DFT results

Compound & Space group & Theory & Result & experiment \\
\hline
La$_5$Zn$_2$Sb & I4/mcm & DFT (r2SCAN) & formation energy relative to the convex hull 26 meV atom⁻¹; cohesion energy 3.70 eV atom⁻¹; density of states at the Fermi energy 0.79 per eV per atom; Sommerfeld constant without mass enhancement 14.96 mJ/(mol K²); density 6.38 g/cm3; formation energy per atom including spin-orbit coupling -0.553 eV atom⁻¹ & - \\
Y$_3$PtZn$_3$Si$_2$ & P$\bar{6}$2m & DFT (r2SCAN) & formation energy relative to the convex hull 3 meV atom⁻¹; cohesion energy 4.36 eV atom⁻¹; density of states at the Fermi energy 0.42 per eV per atom; Sommerfeld constant without mass enhancement 8.91 mJ/(mol K²); density 6.85 g/cm3; formation energy per atom including spin-orbit coupling -0.825 eV atom⁻¹ & - \\
Ag$_3$Zn$_7$ & C2/m & DFT (r2SCAN) & formation energy relative to the convex hull 39 meV atom⁻¹; cohesion energy 1.90 eV atom⁻¹; density of states at the Fermi energy 0.22 per eV per atom; Sommerfeld constant without mass enhancement 5.3 mJ/(mol K²); density 8.69 g/cm3 & - \\
Ca5Pd & Pmma & DFT (r2SCAN) & formation energy relative to the convex hull 34 meV atom⁻¹; cohesion energy 2.67 eV atom⁻¹; density of states at the Fermi energy 0.79 per eV per atom; Sommerfeld constant without mass enhancement 11.16 mJ/(mol K²); density 2.39 g/cm3 & - \\
Ag$_2$PbRhCl$_8$ & P$\bar{1}$ & r2SCAN+rVV10 & formation energy relative to the convex hull 66 meV atom⁻¹; cohesion energy 3.03 eV atom⁻¹; density of states at the Fermi energy 0.42 per eV per atom; Sommerfeld constant without mass enhancement 11.9 mJ/(mol K²); density 4.66 g/cm3; formation energy per atom including spin-orbit coupling -0.855 eV atom⁻¹ & - \\
ZrTi$_2$Sn & Cmcm & DFT (r2SCAN) & formation energy relative to the convex hull 0.0 meV atom⁻¹; cohesion energy 4.99 eV atom⁻¹; density of states at the Fermi energy 0.52 per eV per atom; Sommerfeld constant without mass enhancement 4.88 mJ/(mol K²); density 6.31 g/cm3; formation energy per atom including spin-orbit coupling -0.416 eV atom⁻¹ & - \\
Fe$_2$Pt$_9$Cu & P4/mmm & DFT (r2SCAN) & formation energy relative to the convex hull 0.0 meV atom⁻¹; cohesion energy 5.61 eV atom⁻¹; density of states at the Fermi energy 0.76 per eV per atom; Sommerfeld constant without mass enhancement 21.4 mJ/(mol K²); density 18.32 g/cm3; formation energy per atom including spin-orbit coupling -0.230 eV atom⁻¹ & - \\
Ni3N & P6322 & DFT (r2SCAN) & formation energy relative to the convex hull 31 meV atom⁻¹; cohesion energy 4.66 eV atom⁻¹; density of states at the Fermi energy 0.53 per eV per atom; Sommerfeld constant without mass enhancement 4.96 mJ/(mol K²); density 8.22 g/cm3 & Ni3N (hexagonal, P6322): density = 7.66 g/cm³ \\
ordered Ca$_2$Mg$_{0.5}$Zn$_{0.5}$ & F$\bar{4}$3m & DFT (r2SCAN) & formation energy relative to the convex hull 0.0 meV atom⁻¹; cohesion energy 2.04 eV atom⁻¹; density of states at the Fermi energy 0.81 per eV per atom; Sommerfeld constant without mass enhancement 5.70 mJ/(mol K²); density 2.08 g/cm3 & - \\
La$_4$BiSeS$_2$ & P2/m & r2SCAN+rVV10 & formation energy relative to the convex hull 44 meV atom⁻¹; cohesion energy 5.62 eV atom⁻¹; density of states at the Fermi energy 0.45 per eV per atom; Sommerfeld constant without mass enhancement 8.48 mJ/(mol K²); density 6.58 g/cm3; formation energy per atom including spin-orbit coupling -2.081 eV atom⁻¹ & - \\
LaIrBN & P4/nmm & DFT (r2SCAN) & formation energy relative to the convex hull 0.0 meV atom⁻¹; cohesion energy 6.75 eV atom⁻¹; density of states at the Fermi energy 0.20 per eV per atom; Sommerfeld constant without mass enhancement 1.92 mJ/(mol K²); density 10.38 g/cm3; formation energy per atom including spin-orbit coupling -1.235 eV atom⁻¹ & - \\
Zr$_2$CuZn$_6$ & P$\bar{3}$m1 & DFT (r2SCAN) & formation energy relative to the convex hull 56 meV atom⁻¹; cohesion energy 2.92 eV atom⁻¹; density of states at the Fermi energy 0.50 per eV per atom; Sommerfeld constant without mass enhancement 10.53 mJ/(mol K²); density 7.53 g/cm3 & - \\